Computed values

YPdCuGa2 in I-4m2 by DFT-r2SCAN → magnitude of the Cu quadrupole coupling constant 1.82 MHz, highest pure quadrupole resonance frequency of copper 0.909 MHz, electric field gradient Vzz at Ga -2.41 ×10²¹ V/m², Ga-site field-gradient asymmetry parameter 0.93, magnitude of the Ga quadrupole coupling constant 9.97 MHz, highest pure quadrupole resonance frequency of gallium 5.65 MHz
Cs₂GeF₂Cl₄ in I4/mmm, at a pressure of 1 GPa by DFT-r2SCAN → computed direct band gap 3.454 eV
LiCo₈O₁₆ (lithium cobalt oxide) in P1 by r2SCAN+U → energy above the ground-state hull 149 meV/atom, crystallographic density Dx 4.70 g/cm³
CaScGa intermetallic in P4/nmm by r2SCAN+SOC (remark: doubtful: the average over energy may be far from the value at the Fermi level itself, and can even change the other way) → density of electronic states g(E) within roughly 0.4 eV on either side of the Fermi level 0.539 states/eV per atom
CaSeF in C2/m by AM05 → atomic volume 21.1 Å³ per atom
ScPt₅Ge (scandium platinum germanide) in P4/mmm by DFT-r2SCAN → first-neighbor distance r(Pt–Ge) 2.52 angstrom, first-neighbor distance r(Sc–Pt) 2.81 angstrom
CsMg4P3 in R-3m by DFT-HSE06 → computed smallest direct band-gap energy Eg,dir 2.09 eV, computed E_gap with SO coupling 1.80 eV
BaSr₂Sc₃Sn₃H₃ in R32 by DFT-r2SCAN → density of electronic states g(E) within roughly 0.4 eV on either side of the Fermi level 0.370 states/eV per atom